Calculated properties

TiVS4 (P2/m); rVV10; cell volume (Z = 1): 111.9 Å³
AuGaSe2 (No. 84); DFT (PBEsol); unit-cell volume: 233.3 Å³; number of atoms in the cell: 8
ordered In0.25Ga0.75Sb (No. 121); PET-OMAD-S+D3(BJ) (machine-learned potential); conventional cell volume: 462.1 Å³; number of atoms in the cell: 16
Sc2Hf7N10 (No. 12); DFT (r2SCAN); unit cell volume (38 atoms): 457.5 Å³
Sr2AlSbO6 (No. 139); DFT (r2SCAN); volume of the unit cell: 470.8 Å³; number of atoms in the cell: 40
Ac2O2Se (P-3m1); MACE-MPA-0+D3(BJ) (machine-learned potential); unit cell volume: 110.2 Å³; number of atoms in the cell: 5; volume per atom: 22.04 Å³
TiCoCu2 (P4/mmm); MACE-MPA-0 (machine-learned potential); volume of the unit cell: 49.69 Å³; number of formula units Z: 1
TaWN2 (No. 44); DFT (PBEsol); unit-cell volume: 82.88 Å³; number of formula units Z: 2
Li2Be2AsP (P4/nmm); DFT (r2SCAN); cell volume V: 164.6 Å³; number of atoms in the cell: 12; volume per atom: 13.72 Å³
KLi2As (Pmmn); DFT-LDA; unit-cell volume (Z = 2): 172.7 Å³
Sn2ZrTiO6 (No. 107); MACE-MPA-0 (machine-learned potential) (remark: doubtful: it relaxed to a cell whose proportions differ from the given one's by over 8%); unit cell volume: 304.9 Å³; number of formula units Z: 2; volume per atom: 15.24 Å³
B2 PdIn; HSEsol; cell volume: 33.85 Å³; number of formula units Z: 1